Simulation summary

We ran r2SCAN+rVV10 on Tl3SeCl (space group R3c, rhombohedral) and found that its volume of the conventional unit cell (hexagonal axes, 30 atoms) is 1009 Å³.
When Fe2Ca3Si3O12 (space group Ia-3d, cubic) is calculated with AM05, the volume of the conventional unit cell (Z = 8) is 1760 Å³ and the volume per atom is 11.00 Å³.
We ran DFT (PBEsol) on Ti3SiC (space group Pm-3m, cubic) and found that its cell volume V is 68.17 Å³, its number of atoms in the cell is 5 and its volume per atom is 13.63 Å³.
We ran rVV10 on AlScBN3 (space group P-3m1, trigonal) and found that its volume of the unit cell is 161.3 Å³ and its number of formula units Z is 2.
When monoclinic CoGeO3 is calculated with DFT (PBEsol), the unit cell volume is 431.9 Å³, the number of atoms in the cell is 40 and the volume per atom is 10.80 Å³.
We ran r2SCAN meta-GGA on Zr7RhGe8O32 (space group P1, triclinic) and found that its cell volume is 501.6 Å³ and its number of formula units Z is 1.
When ScTeS (space group C2/m, monoclinic) is calculated with r2SCAN meta-GGA, the cell volume V is 341.3 Å³ and the number of formula units Z is 4.
We ran r2SCAN meta-GGA on Ca2BN2 (space group C2/m) and found that its unit cell volume is 293.8 Å³ and its number of atoms in the cell is 20.